Computed values

AlGa$_3$NSb$_3$ (No. 25) / GGA-PBEsol / Debye temperature Θ$_D$ from the average sound velocity: 279.5 K
F$_2$O$_3$WZn (No. 63), O$_{\mathrm{F}}$ / r2SCAN with HSE06 band edges / zero-phonon line (ZPL) for electron capture at q = 0: 3.14 eV / relaxation energy for electron capture in charge state 0: 1.67 eV / average phonon energy ⟨ħω⟩ for electron trapping at a defect of charge 0: 46 meV / HR factor S, lower limit (e⁻ capture, charge state 0): 36.5 / classical activation energy for non-radiative electron capture by a centre of charge 0: 0.32 eV / PL peak position for radiative electron capture by the 0 charge state: 1.46 eV